[r2SCAN+rVV10] Al2SnTe in I-42d, #122: unit cell volume = 480.2 Å³, number of formula units Z = 4, volume per atom = 30.01 Å³
[r²SCAN] Au3Sn2Bi in P21/m, #11: volume of the conventional unit cell (12 atoms) = 287.1 Å³
[HSE] RbKNaP in F-43m: volume of the conventional unit cell = 456.4 Å³, number of formula units Z = 4
[GGA-PBEsol] Cu2HfS3 in P21/m: volume of the conventional unit cell (12 atoms) = 219.6 Å³, volume per atom = 18.30 Å³